Calculated properties

| Compound | Symmetry | Functional | Remark | Total magnetic moment [μB per formula unit] |
|---|---|---|---|---|
| FeSnS3 | Cc, monoclinic | r2SCAN meta-GGA | - | 0.00 |
| RhCo4 | I4/m, tetragonal | DFT (PBEsol) | - | 7.45 |
| Rh4SiAs3 | Pm, monoclinic | r2SCAN meta-GGA | - | 0.00 |
| WPt | P4/mmm, tetragonal | r2SCAN meta-GGA | - | 0.00 |
| CoRhAl5 | R3m, rhombohedral | DFT (PBEsol) | - | 0.48 |
| RbLi3BeO3 | Cmcm | r2SCAN meta-GGA | - | 0.00 |
| NiTi7O16 | P-4m2, tetragonal | r2SCAN meta-GGA | - | 0.00 |
| Co2Sn3 | P-4c2, tetragonal | r2SCAN meta-GGA | doubtful; another spin order may be lower | 1.81 |
| BaPt2 | P6/mmm, hexagonal | DFT (PBE) | - | 0.00 |
| Ca4CdO5 | I4/m, tetragonal | HSE06 hybrid DFT | - | 0.00 |
| FePt2Mn | Pmmm | r2SCAN meta-GGA | not the ground state | 8.15 |
| Co2(TeO3)Cl2 | P21/m, monoclinic | r²SCAN+U+rVV10 | - | 0.00 |